With r2SCAN+U shifted to the HSE06 gap, we obtain for InV2O6 in P-1 a calculated optical absorption onset relative to Eg of 0.06 eV, an optical absorption edge at 10 μm⁻¹ (direct transitions only) of 2.45 eV, an α at 589 nm (direct transitions only) of 0.00 per μm and an ideal PCE at 0.5 μm absorber thickness (direct transitions only) of 15.2 %.
With r2SCAN+U shifted to the HSE06 gap, we obtain for CoPdP2O7 in C2 a calculated optical absorption onset relative to Eg of 0.10 eV, an optical absorption edge at 10 μm⁻¹ (direct transitions only) of 3.26 eV, an α at 589 nm (direct transitions only) of 0.00 per μm and an ideal PCE at 0.5 μm absorber thickness (direct transitions only) of 7.4 %.
With r2SCAN+U shifted to the HSE06 gap, we obtain for MgMn4Ta4Nb4O24 in P2 a calculated optical absorption onset relative to Eg of 0.07 eV, an optical absorption edge at 10 μm⁻¹ (direct transitions only) of 1.59 eV, an α at 589 nm (direct transitions only) of 4.9 per μm and an ideal PCE at 0.5 μm absorber thickness (direct transitions only) of 30.2 %.
Calculations on CmMnPO in P4/nmm with r2SCAN shifted to the HSE06 gap yield a calculated optical absorption onset relative to Eg of 0.20 eV, an optical absorption edge at 10 μm⁻¹ (direct transitions only) of 2.28 eV, an α at 589 nm (direct transitions only) of 8.1 per μm and an ideal PCE at 0.5 μm absorber thickness (direct transitions only) of 24.4 %.
With r2SCAN shifted to the HSE06 gap, we obtain for Cr2OSe in P2_1/m a calculated optical absorption onset relative to Eg of 0.22 eV, an optical absorption edge at 10 μm⁻¹ (direct transitions only) of 2.21 eV, an α at 589 nm (direct transitions only) of 8.4 per μm and an ideal PCE at 0.5 μm absorber thickness (direct transitions only) of 19.4 %.
With r2SCAN+rVV10 shifted to the HSE06 gap, we obtain for Rb3Sc2NpTe6 in C2/m a calculated optical absorption onset relative to Eg of 0.27 eV, an optical absorption edge at 10 μm⁻¹ (direct transitions only) of 2.20 eV, an α at 589 nm (direct transitions only) of 6.2 per μm and an ideal PCE at 0.5 μm absorber thickness (direct transitions only) of 22.4 %.
Calculations on BaErAgS3 in C2/m with r2SCAN shifted to the HSE06 gap (remark: 4f levels left out) yield a calculated optical absorption onset relative to Eg of 0.80 eV, an optical absorption edge at 10 μm⁻¹ (direct transitions only) of 3.57 eV, an α at 589 nm (direct transitions only) of 0.32 per μm and an ideal PCE at 0.5 μm absorber thickness (direct transitions only) of 10.7 %.
Calculations on TiSb3(PO4)6 in R3 with r2SCAN+U shifted to the HSE06 gap yield a calculated optical absorption onset relative to Eg of 0.14 eV, an optical absorption edge at 10 μm⁻¹ (direct transitions only) of 1.39 eV, an α at 589 nm (direct transitions only) of 0.00 per μm and an ideal PCE at 0.5 μm absorber thickness (direct transitions only) of 13.4 %.
Calculations on Rb3Ti2Br9 in Cmc2_1 with r2SCAN+U+rVV10 shifted to the HSE06 gap yield a calculated optical absorption onset relative to Eg of 0.19 eV, an optical absorption edge at 10 μm⁻¹ (direct transitions only) of 3.79 eV, an α at 589 nm (direct transitions only) of 0.00 per μm and an ideal PCE at 0.5 μm absorber thickness (direct transitions only) of 9.2 %.
With r2SCAN+U shifted to the HSE06 gap, we obtain for Mg2UMoO6 in R3 a calculated optical absorption onset relative to Eg of 0.09 eV, an optical absorption edge at 10 μm⁻¹ (direct transitions only) of 2.80 eV, an α at 589 nm (direct transitions only) of 0.00 per μm and an ideal PCE at 0.5 μm absorber thickness (direct transitions only) of 9.0 %.
Calculations on Y2BiPuO8 in Cmmm with r2SCAN shifted to the HSE06 gap yield a calculated optical absorption onset relative to Eg of 0.00 eV, an optical absorption edge at 10 μm⁻¹ (direct transitions only) of 1.24 eV, an α at 589 nm (direct transitions only) of 12 per μm and an ideal PCE at 0.5 μm absorber thickness (direct transitions only) of 31.5 %.
Calculations on Mg2TeS in R3m with r2SCAN+rVV10 shifted to the HSE06 gap yield a calculated optical absorption onset relative to Eg of 1.06 eV, an optical absorption edge at 10 μm⁻¹ (direct transitions only) of 4.50 eV, an α at 589 nm (direct transitions only) of 0.00 per μm and an ideal PCE at 0.5 μm absorber thickness (direct transitions only) of 6.2 %.
Calculations on AcCoIrO6 in P312 with r2SCAN+U shifted to the HSE06 gap yield a calculated optical absorption onset relative to Eg of 0.30 eV, an optical absorption edge at 10 μm⁻¹ (direct transitions only) of 2.21 eV, an α at 589 nm (direct transitions only) of 0.78 per μm and an ideal PCE at 0.5 μm absorber thickness (direct transitions only) of 18.3 %.
With r2SCAN+U shifted to the HSE06 gap, we obtain for Cu2NiO4 in I4_1/a a calculated optical absorption onset relative to Eg of 0.31 eV, an optical absorption edge at 10 μm⁻¹ (direct transitions only) of 2.04 eV, an α at 589 nm (direct transitions only) of 33 per μm and an ideal PCE at 0.5 μm absorber thickness (direct transitions only) of 18.1 %.
Calculations on CsNiVBr6 in C2 with r2SCAN+U+rVV10 shifted to the HSE06 gap yield a calculated optical absorption onset relative to Eg of 0.10 eV, an optical absorption edge at 10 μm⁻¹ (direct transitions only) of 4.37 eV, an α at 589 nm (direct transitions only) of 0.00 per μm and an ideal PCE at 0.5 μm absorber thickness (direct transitions only) of 7.5 %.
With r2SCAN shifted to the HSE06 gap, we obtain for Ag2MnSnS4 in I-4 a calculated optical absorption onset relative to Eg of 0.03 eV, an optical absorption edge at 10 μm⁻¹ (direct transitions only) of 2.71 eV, an α at 589 nm (direct transitions only) of 5.1 per μm and an ideal PCE at 0.5 μm absorber thickness (direct transitions only) of 25.9 %.
Calculations on Bi2CuInSe5 in Cmc2_1 with r2SCAN shifted to the HSE06 gap + SOC yield a calculated optical absorption onset relative to Eg of 0.31 eV, an optical absorption edge at 10 μm⁻¹ (direct transitions only) of 1.47 eV, an α at 589 nm (direct transitions only) of 38 per μm and an ideal PCE at 0.5 μm absorber thickness (direct transitions only) of 18.9 %.
Calculations on Sr2FeMoO6 in P2_1/c with r2SCAN+U shifted to the HSE06 gap yield a calculated optical absorption onset relative to Eg of 0.81 eV, an optical absorption edge at 10 μm⁻¹ (direct transitions only) of 1.25 eV, an α at 589 nm (direct transitions only) of 2.9 per μm and an ideal PCE at 0.5 μm absorber thickness (direct transitions only) of 3.3 %.
Calculations on AuAl5Te8 in P-42m with r2SCAN+rVV10 shifted to the HSE06 gap yield a calculated optical absorption onset relative to Eg of 0.29 eV, an optical absorption edge at 10 μm⁻¹ (direct transitions only) of 2.83 eV, an α at 589 nm (direct transitions only) of 3.3 per μm and an ideal PCE at 0.5 μm absorber thickness (direct transitions only) of 22.1 %.
With r2SCAN shifted to the HSE06 gap, we obtain for K2Cd3O4 in C2/c a calculated optical absorption onset relative to Eg of 0.04 eV, an optical absorption edge at 10 μm⁻¹ (direct transitions only) of 2.95 eV, an α at 589 nm (direct transitions only) of 0.47 per μm and an ideal PCE at 0.5 μm absorber thickness (direct transitions only) of 19.4 %.
Calculations on CaAgBiTe3 in P21/m with r2SCAN+rVV10 shifted to the HSE06 gap yield a calculated optical absorption onset relative to Eg of 0.38 eV, an optical absorption edge at 10 μm⁻¹ (direct transitions only) of 2.08 eV, an α at 589 nm (direct transitions only) of 12 per μm and an ideal PCE at 0.5 μm absorber thickness (direct transitions only) of 20.9 %.
Calculations on Sr2MnTe3 in Pnma with r2SCAN+rVV10 shifted to the HSE06 gap yield a calculated optical absorption onset relative to Eg of 0.39 eV, an optical absorption edge at 10 μm⁻¹ (direct transitions only) of 3.00 eV, an α at 589 nm (direct transitions only) of 0.00 per μm and an ideal PCE at 0.5 μm absorber thickness (direct transitions only) of 10.7 %.
Calculations on La2AuAlTe5 in Cmc2_1 with r2SCAN+rVV10 shifted to the HSE06 gap yield a calculated optical absorption onset relative to Eg of 0.34 eV, an optical absorption edge at 10 μm⁻¹ (direct transitions only) of 1.94 eV, an α at 589 nm (direct transitions only) of 15 per μm and an ideal PCE at 0.5 μm absorber thickness (direct transitions only) of 23.3 %.
Calculations on IrPTe in Pbca with r2SCAN shifted to the HSE06 gap yield a calculated optical absorption onset relative to Eg of 0.21 eV, an optical absorption edge at 10 μm⁻¹ (direct transitions only) of 2.29 eV, an α at 589 nm (direct transitions only) of 5.5 per μm and an ideal PCE at 0.5 μm absorber thickness (direct transitions only) of 25.4 %.